Simulation summary

BaSrOCl2 (C2/m)
functional: r2SCAN+U, at the ground state's structure
predicted Ce³⁺ 5d level position below the host CBM: 0.87 eV